When MnSbF4 in I41/amd is calculated with r²SCAN+U, the calculated V(∂Eg^dir/∂V) is 1.77 eV, the log-log slope of magnetic moment versus volume is 0.35 and the bulk modulus −V(∂P/∂V) is 62.3 GPa. When CaLa2CoBi intermetallic in P4/mmm is calculated with r²SCAN+rVV10, the C11 is 102 GPa, the C12 is 35.7 GPa, the C13 is 24.8 GPa, the C33 is 87.0 GPa, the C44 is 32.1 GPa and the C66 is 33.3 GPa. When BaSrCa2Pd intermetallic in P4/mmm is calculated with DFT (r2SCAN), the bare conduction-electron plasma energy Ep is 2.85 eV, the lowest bare plasma energy over all polarisations is 2.73 eV, the −Re(ε)/Im(ε) at a wavelength of 633 nm is 0.56, the percentage of solar radiation absorbed by an opaque slab is 43 % and the luminous transmittance of a 10 nm thick film is 48 %. We ran r²SCAN+rVV10 on K3Ce3MgSe8 in R-3m and found that its density of states at the Fermi level is 0.94 per eV per atom. When ordered In0.25Ga1.75O3 in P-1 (at 600 kelvin) is calculated with DFT (r2SCAN), the phonon thermal conductivity (κph) is 5.4 W/m-K, the phonon thermal conductivity of the isotopically pure crystal is 5.4 W/m-K, the κL at 100 nm grain size is 3.8 W/m-K, the phonon thermal diffusivity is 1.5 mm²/s, the isochoric heat capacity Cv is 3.48 MJ/(m³ K) and the heat-capacity-weighted anharmonic linewidth-to-frequency ratio in percent is 3.1. When the (0001) surface of Ta2Mo3 intermetallic in R-3m (13.9 Å thin film) is calculated with AM05, the DOS near EF (about ±0.2 eV) is 0.786 states/eV per atom. We ran DFT (r2SCAN) on Sc4NiBi2 intermetallic in I4/mcm and found that its real part of the dielectric constant at a wavelength of 633 nm is 3.6 and its imaginary part of the dielectric constant at a wavelength of 633 nm is 14. When Pt migration by the interstitial mechanism in Ge (diamond-cubic, charge 0) is calculated with RPA+ on HSE06's orbitals (remark: The program warned of gap_may_close), the E_mig for diffusion in three dimensions is 0.46 eV. We ran DFT (r2SCAN) on hafnium chromium nitride (Hf4CrN4) in I4/m and found that its magnetization M is 0.17 Bohr magnetons per atom. When Ag8AlSn2 intermetallic in P-1 is calculated with DFT (r2SCAN), the cell volume per atom is 18.3 Å^3/atom. We ran DFT (r2SCAN) on ordered BaZr0.25Ti0.75O3 in I4mm and found that its density-of-states mass of conduction electrons is 1.2 m_0, its 300 K effective density of conduction-band states NC is 3.3e+19 per cm³, its energy separation to the next conduction band is 0.16 eV, its hole mass is 1.7 m_0, its valence band DOS mass is 3.1 m_0 and its effective valence band density of states (300 K) is 1.4e+20 per cm³. We ran r²SCAN+U on the (001) SrFePO4F2 surface in P21/c (O termination above O (out of SrPO), F, SrP (out of SrPO) and O2F) and found that its surface formation energy is 0.77 J m-2. When CeScSi-type TiGdGe is calculated with DFT (r2SCAN), the linear strain along a (%) per 1% increase in volume is 0.35 and the percentage change in lattice constant c for a volume change of 1% is 0.30. We ran hybrid DFT (HSE06) on Li3PaO4 in I4/mmm and found that its cell volume per atom is 10.6 Å^3/atom. We ran DFT (r2SCAN) on Sc4CoAl3 intermetallic in P4/mmm and found that its imaginary dielectric function ε2 (interband only) at 0.5 eV is 21, its imaginary dielectric function ε2 (interband only) at 0.75 eV is 26, its imaginary dielectric function ε2 (interband only) at 1 eV is 22, its imaginary dielectric function ε2 (interband only) at 1.25 eV is 21, its imaginary dielectric function ε2 (interband only) at 1.5 eV is 29 and its imaginary dielectric function ε2 (interband only) at 2 eV is 23. We ran r²SCAN with HSE06 band edges on the interface between crystalline Ni and a-Al2O3, with 7 interfacial O atoms per nm² (remark: a learned potential made the glass; doubtful) and found that its p-SBH is 2.057 eV. We ran DFT (PBEsol) on Ga4BAs5 in R3m (+0.5% [11-20] uniaxial strain) (remark: without LO-TO splitting) and found that its highest-frequency Γ mode without LO–TO splitting is 615 cm⁻¹. We ran r²SCAN+rVV10 on Sb2Si3S6 in P-1 and found that its D_calc is 3.09 g/cc, its energy relative to competing phases is 22 meV/atom and its crystal binding energy relative to isolated atoms is 4.09 eV per atom. We ran DFT (r2SCAN) on lanthanum rhodium phosphide (LaRhP) in P63/mmc and found that its shear modulus G is 36.2 GPa, its Young modulus is 98.8 GPa, its Poisson's ratio ν is 0.36, its D_calc is 7.31 g/cc, its bulk modulus −V(∂P/∂V) is 117 GPa and its elastic anisotropy index Aᵁ is 0.35. We ran hybrid DFT (HSE06) on AlCuSeS in I212121 and found that its electronic dielectric constant is 5.89, its index of refraction is 2.43, its birefringence δ is 0.004, its below-gap reflectance is 0.173 and its electronic polarizability is 11.8 Å³ per formula unit. We ran DFT (r2SCAN) on SrPd4In intermetallic in F-43m and found that its bare conduction-electron plasma energy Ep is 3.91 eV, its lowest plasmon energy is 8.98 eV, its −Re(ε)/Im(ε) at a wavelength of 633 nm is 0.38, its percentage of solar radiation absorbed by an opaque slab is 37 %, its luminous transmittance of a 10 nm thick film is 22 % and its average interband ε₂ between 800 and 2500 nm is 38. We ran r²SCAN+rVV10 with HSE06 band edges on SrH2(100) on triclinic HfZrO4(001) [baddeleyite (001)] and found that its Ev(SrH2) - Ev(HfZrO4) is 1.34 eV and its Ec(SrH2) - Ec(HfZrO4) is 0.19 eV. When chromium vanadium oxide (CrV16O41) in Pmm2 is calculated with r²SCAN+U+rVV10, the μ0M is 0.066 T. We ran DFT (r2SCAN) on Li2SrSnS4 in I-42m (remark: without LO-TO splitting) and found that its highest-frequency Γ mode without LO–TO splitting is 365 cm⁻¹. Experiment gives PbSO4 (Pnma) a cohesive energy of 2390.4 kJ/mol (standard enthalpy of atomisation at 298 K), a density of 6.3 g/cm³ (anglesite, approximate value) and a formation enthalpy of -1.589 eV/atom (BaSO4 type, 298 K). We ran r²SCAN+rVV10 on PbSO4 in Pnma and found that its energy above hull (E_hull) is 45 meV/atom, its crystal binding energy relative to isolated atoms is 4.53 eV per atom, its D_calc is 5.88 g/cc and its formation energy E_f calculated with spin–orbit coupling (SOC) is -1.534 eV per atom. We ran DFT (r2SCAN) on Sc3MoMn8 intermetallic in P1 and found that its intraband plasma frequency is 1.07 eV, its Fermi velocity vF (rms) is 0.96 ×10⁵ m/s, its ρ·λ is 45.1 ×10⁻¹⁶ Ω m², its lowest free-carrier plasma energy is 0.93 eV, its maximum Drude plasma frequency is 1.17 eV and its ρλ along the most favorable axis is 39.6 ×10⁻¹⁶ Ω m². When GaV4C2Sb in P-6m2 is calculated with DFT (r2SCAN), the Bader volume averaged over V sites is 9.5 Å^3, the Bader volume averaged over Ga sites is 19.1 Å^3, the Bader volume averaged over C sites is 11.3 Å^3 and the Bader volume averaged over Sb sites is 22.2 Å^3. We ran DFT (r2SCAN) on Mg3As2O8 in P21/c and found that its C11 is 189 GPa, its C12 is 51.8 GPa, its C13 is 61.7 GPa, its C22 is 121 GPa, its C23 is 27.2 GPa and its C33 is 105 GPa. We ran r²SCAN+rVV10 on cesium platinum selenide (CsPt2Se3) in R-3m (at 300 kelvin) and found that its median group velocity of heat-carrying phonons along the direction of highest thermal conductivity is 1.1 km/s and its median phonon scattering time for heat-carrying modes in the direction of best heat conduction is 16 ps. We ran DFT (r2SCAN) on K4AuBi intermetallic in C2/c and found that its energy above hull (E_hull) is 45 meV/atom, its crystal binding energy relative to isolated atoms is 1.94 eV per atom, its D_calc is 3.86 g/cc and its formation energy E_f calculated with spin–orbit coupling (SOC) is -0.403 eV per atom. We ran r²SCAN+rVV10 on HgAsP in Cm and found that its arsenic electric field gradient (Vzz) is -11.1 ×10²¹ V/m², its EFG asymmetry parameter η at the As site is 0.62, its absolute value of eQV_zz/h at the arsenic nucleus is 83.7 MHz, its highest-frequency As NQR line is 44.4 MHz, its phosphorus electric field gradient (Vzz) is -4.78 ×10²¹ V/m² and its EFG asymmetry parameter η at the P site is 0.60. When sodium silver manganese bromide (NaAgMnBr4) in Imma is calculated with r²SCAN+U+rVV10, the energy above hull (E_hull) is 49 meV/atom and the D_calc is 4.33 g/cc.